Calculated properties

Q: What does r2SCAN give for MnFeZnGa (space group I-4m2)?
A: The cell volume V (Z = 2) is 104.4 Å³.

Q: What does GFN1-xTB (tight binding) give for Mo2NbS8W (space group Pmm2, #25) (remark: doubtful: it relaxed to a cell whose proportions differ from the given one's by over 8%)?
A: The cell volume V (Z = 1) is 205.8 Å³.

Q: What does HSE06 give for Al4As2PSb (space group I-4, #82)?
A: The cell volume V is 379.8 Å³ and the number of atoms in the cell is 16.

Q: What does r2SCAN+rVV10 give for AlNiTe (space group R3m, #160)?
A: The cell volume V (hexagonal axes, Z = 6) is 353.2 Å³.

Task: estimate the PBEsol result for N2NbV (space group Pmm2, #25).
Answer: cell volume V (Z = 1) 38.19 Å³

Q: What does r2SCAN give for Pt4Cu2InGa (space group P4/mmm)?
A: The cell volume V (16 atoms) is 235.1 Å³.

Task: estimate the r2SCAN+U+rVV10 result for Br8Fe2LiTl (space group C2/m, #12).
Answer: cell volume V (Z = 2) 752.4 Å³

Task: estimate the PET-MAD-S 1.6 (machine-learned potential) result for TaW2MoAs4 (space group Pmm2).
Answer: cell volume V 131.6 Å³ and number of atoms in the cell 8